HSE06+D3 run on K4HgAs2 (R-3m) finished: calculated energy band gap = 1.51 eV
PET-OMat-S (machine-learned potential) run on CuFe5Se8 (F-43m) finished: cell volume per atom = 18.1 Å³/atom
r2SCAN run on YAu4Sb (F-43m) finished: R(450 nm) = 56 %, R(550 nm) = 62 %, R(633 nm) = 59 %, R(650 nm) = 57 %
r2SCAN+rVV10 run on AsTeSe (C2/m) finished: elastic stiffness constant C46 = 2.3 GPa
r2SCAN run on Ba2InZrO6 (Fm-3m) finished: site-projected magnetic moment of O = 0.17 μ_B
PBEsol run on ilmenite-type ZnSiO3 finished: lowest optical-branch frequency at the BZ center (negative for an imaginary mode) = 141.1 cm-1, isotropic average of the lattice thermal conductivity tensor at 300 K = 11.58 W m-1 K-1, 300 K lattice thermal conductivity (LTC) transverse to the c axis = 13.44 W m-1 K-1, lattice thermal conductivity (κxx + κyy + κzz)/3 at 300 K with one isotope per element = 11.83 W m-1 K-1
r2SCAN run on FeNi6As (P4/mmm) finished: site-projected magnetic moment of Fe = 3.24 μ_B, site-projected magnetic moment of As = 0.06 μ_B
r2SCAN+rVV10 run on Cs2AgAuCl6 (Fm-3m) finished: electronic DOS at the Fermi energy = 0.23 per eV per atom
PBEsol+DMFT at 600 K with a fixed double counting, paramagnetic run on Pd3RhSe4 (P2/m), double counting: fixed, bands: pbesol, kelvin: 600 finished: PM-state E_gap (DMFT) = 0.0 eV, m*/m_DFT from DMFT = 1.26, DMFT electronic specific heat coefficient per formula unit = 9.7 mJ/(mol K²), largest long-lived local moment of the paramagnet along a single axis from dynamical mean-field theory = 0.23 μ_B, maximum instantaneous local moment along a single axis (DMFT) = 1.25 μ_B
r2SCAN run on Y3AuGa3Ge2 (P-62m) finished: reflectance dip wavelength = 630 nm, reflectance at the dip = 52 %
r2SCAN+rVV10 run on C14H13Cl2NO4 (P-1) finished: nitrogen electric field gradient (Vzz) = -7.06 ×10²¹ V/m², electric field gradient asymmetry η at the nitrogen nucleus = 0.72, magnitude of the N quadrupole coupling constant = 3.49 MHz, highest-frequency N NQR line = 3.25 MHz
r2SCAN+rVV10 run on MnTiO3 (0001) [R-3]/Li3P (0001) [P6_3/mmc] finished: separation work = 1.92 J m⁻², shortest interfacial contact distance = 1.92 Å, dipole-induced potential shift at the interface = -0.39 eV
r2SCAN with spin–orbit coupling run on PbFCl-type PbIF finished: undoped conductivity σ divided by scattering time τ at 900 K = 7.1e-05 ×10¹⁸ per Ω m s
r2SCAN run on ZnSnAsP (Cc), temp. 600 K finished: upper cut-off frequency enclosing 50% of the integrated spectral thermal conductivity κ(ω) for 100 nm grains = 56 cm-1, upper cut-off frequency enclosing 90% of the integrated spectral thermal conductivity κ(ω) for 100 nm grains = 116 cm-1
r2SCAN with spin–orbit coupling run on Ag3SbSe4 (Pmn2_1) finished: spin splitting of the valence band = 8 meV, valence-band spin-splitting coefficient α = 0.12 eV Å, spin-orbit-induced spin splitting in the conduction band = 0.00 meV, spin-splitting parameter α of the conduction band = 0.07 eV Å
r2SCAN run on CoNiAl2 (Pmma), biaxially strained by +1% in the (010) plane finished: density of electronic states g(E) within roughly 0.2 eV on either side of the Fermi level = 0.509 states/eV per atom, strain energy = 1.545 meV atom⁻¹, average in-plane stress (σxx + σyy)/2 (tensile > 0) = 2.666 GPa
r2SCAN+rVV10 run on C11H15N3O3 (P21) finished: cell volume per atom = 8.6 Å³/atom
HSE06 run on In2AlP3 (Cm) finished: formation energy from the elements = -0.44 eV/atom
r2SCAN+rVV10 run on Ba2LaAlS5 (Cmc21) finished: vibrational free energy at 50 K = 34 meV atom⁻¹, vibrational free energy at 100 K = 30 meV atom⁻¹, vibrational free energy at 200 K = 11 meV atom⁻¹, vibrational free energy at 298 K = -19 meV atom⁻¹, vibrational free energy at 600 K = -151 meV atom⁻¹, vibrational free energy at 1000 K = -385 meV atom⁻¹
r2SCAN+rVV10 run on Tl2TeS3 (Pnma) finished: pressure coefficient of the band gap dE_g/dP = -91.9 meV/GPa, calculated slope of Eg versus the natural logarithm of volume = 2.02 eV, calculated dE_g^dir/d ln V = 1.56 eV, bulk modulus B = 22.0 GPa
r2SCAN run on CaLaSi3 (Cmcm) finished: worst-axis resistivity scaling figure of merit ρ0 × λ = 40.0 ×10⁻¹⁶ Ω m²
r2SCAN shifted to the HSE06 gap run on KIn(SeO3)2 (Pnma) finished: static index of refraction (electronic only) = 1.80, high-frequency dielectric constant ε∞ = 3.25, RI at 589 nm = 1.84, optical anisotropy Δn in the long-wavelength limit = 0.100, 589 nm birefringence = 0.108, νd = 36
r2SCAN run on Y2NiAlSi (Imm2) finished: imaginary part of the interband dielectric function at 0.5 eV = 52, imaginary part of the interband dielectric function at 0.75 eV = 51, imaginary part of the interband dielectric function at 1 eV = 38, imaginary part of the interband dielectric function at 1.25 eV = 28, imaginary part of the interband dielectric function at 1.5 eV = 23, imaginary part of the interband dielectric function at 2 eV = 16
r2SCAN run on CrB-type YGe, Ga as a dilute alloying solute (remark: it replaces Ge; with a chemical potential of -0.73 eV for the replaced atom) finished: heat of solution with respect to the pure elemental solute = -0.54 eV